First-principles data

Within r2SCAN meta-GGA, MnCu4Ga in Cmmm is found to have an energy above the convex hull of 40 meV/atom, a cohesive energy of 3.69 eV/atom, a N(EF) of 0.28 per eV per atom, an unenhanced Sommerfeld coefficient γ of 3.96 mJ/(mol K²) and a ρ of 8.45 g cm⁻³. ZrRuB4 in Cmmm was studied in r2SCAN meta-GGA, where its energy above the convex hull equals 30 meV/atom, its cohesive energy equals 6.78 eV/atom, its N(EF) equals 0.25 per eV per atom, its unenhanced Sommerfeld coefficient γ equals 3.54 mJ/(mol K²) and its ρ equals 6.86 g cm⁻³. Within r2SCAN meta-GGA, ScRh2Pt intermetallic in P4/mmm is found to have an energy above the convex hull of 0.0 meV/atom, a cohesive energy of 5.98 eV/atom, a N(EF) of 0.79 per eV per atom, an unenhanced Sommerfeld coefficient γ of 7.44 mJ/(mol K²), a ρ of 12.27 g cm⁻³ and a formation energy with SOC of -0.822 eV/atom. Within r2SCAN meta-GGA, Y2Ni3Ge (yttrium nickel germanide) in P6_3/mmc is found to have an energy above the convex hull of 61 meV/atom, a cohesive energy of 4.89 eV/atom, a N(EF) of 0.53 per eV per atom, an unenhanced Sommerfeld coefficient γ of 7.44 mJ/(mol K²) and a ρ of 7.44 g cm⁻³. CaEu2Cu2O6 in C2/c was studied in r2SCAN+U, where its energy above the convex hull equals 36 meV/atom, its N(EF) equals 0.18 per eV per atom, its unenhanced Sommerfeld coefficient γ equals 4.7 mJ/(mol K²) and its ρ equals 6.85 g cm⁻³. Mn2MoGa intermetallic in P4/mmm was studied in r2SCAN meta-GGA, where its energy above the convex hull equals 119 meV/atom, its cohesive energy equals 3.79 eV/atom, its N(EF) equals 0.60 per eV per atom, its unenhanced Sommerfeld coefficient γ equals 5.68 mJ/(mol K²) and its ρ equals 7.87 g cm⁻³. Within r2SCAN meta-GGA, TaNbCAs in P-6m2 is found to have an energy above the convex hull of 26 meV/atom, a cohesive energy of 6.93 eV/atom, a N(EF) of 0.31 per eV per atom, an unenhanced Sommerfeld coefficient γ of 2.92 mJ/(mol K²), a ρ of 10.48 g cm⁻³ and a formation energy with SOC of -0.711 eV/atom. Pd2V3TeS6 in P-62m was studied in r2SCAN meta-GGA, where its energy above the convex hull equals 102 meV/atom, its cohesive energy equals 4.35 eV/atom, its N(EF) equals 0.50 per eV per atom, its unenhanced Sommerfeld coefficient γ equals 14.2 mJ/(mol K²), its ρ equals 5.69 g cm⁻³ and its formation energy with SOC equals -0.827 eV/atom.